First-principles data

Mg2CaSb2 in P-3m1, #164, (10-12) face, a half-occupied layer of Ca termination above Mg by r²SCAN+rVV10 -> mean tensile surface stress (τ11 + τ22)/2 0.1 N/m
amorphous Si0.7Ti0.3O2 on 4H-SiC by DFT (r2SCAN) (remark: a learned potential made the glass) -> insulator mass density ρ 2.359 g/cm3, optical dielectric constant of the insulator 2.533
WMnP in P21/m by DFT (r2SCAN) -> average QTAIM charge of W 0.79 e, average QTAIM charge of Mn 0.43 e, average QTAIM charge of P -1.22 e
Cu2Ta3S6 in Cmc21 by hybrid DFT (HSE06) -> calculated band gap 0.00 eV
PtRh2Ni6 in C2/m, #12 by DFT (r2SCAN) -> magnitude of the spin contribution to the nickel magnetic moment in the presence of SOC 0.93 Bohr magnetons, magnitude of the spin contribution to the rhodium magnetic moment in the presence of SOC 0.84 Bohr magnetons, magnitude of the spin contribution to the platinum magnetic moment in the presence of SOC 0.37 Bohr magnetons, total spin magnetic moment with spin-orbit coupling 7.12 μB per formula unit
VMgO3 in Cmcm, #63 by r²SCAN+U -> phonon mean free path at 50% cumulative lattice thermal conductivity at 300 K (BTE, r2SCAN+U) 60.0 nm, four-phonon contribution to the total scattering rate of heat-carrying phonons at 300 K (BTE, r2SCAN+U) 24.6 %, ratio of polycrystalline (50 nm grains) to single-crystal lattice thermal conductivity at 300 K in r2SCAN+U 51.6 %
Nb4Li3NaO12 in Im-3m, #229 by SevenNet-0 (machine-learned potential) (remark: without LO-TO splitting) -> highest Γ-point phonon frequency 899 cm⁻¹
Zn4Pt3Rh in P4/mmm, #123 by DFT (r2SCAN) -> ρ_calc 14.23 g/cm3, signed distance to the hull of all other phases (positive above) 14 meV per atom, atomization energy per atom 4.14 eV per atom, DOS at the Fermi level 0.19 per eV per atom